formula; space group; theory; bulk modulus K [GPa]
Zn2CoFe3O8; R-3m; r2SCAN+U; 185
ordered In0.5Al0.25Ga0.25P0.5Sb0.5; Pm; PET-OMat-S (machine-learned potential); 51
GaTi4N3; P6_3/mmc; r²SCAN; 217
Sr3Ca3As4P2; P-62m; PET-OMAD-S (machine-learned potential); 47
Sc4HfN5; Immm; r²SCAN; 226
CaBiSbO6; P-31c; r²SCAN; 100
La3Al15Zr5O37; Cc; MACE-MPA-0 (machine-learned potential); 122
Sr2ZnInO5; Cmc2_1; r²SCAN; 117
CaCrGe3; P63/mmc; r²SCAN; 71
Co5IrNi2Si4; I-42m; PET-OMat-S (machine-learned potential); 184
Ca4MgS5; Immm; r²SCAN; 64
La6SnP2Te3; C2/m; r2SCAN+rVV10; 62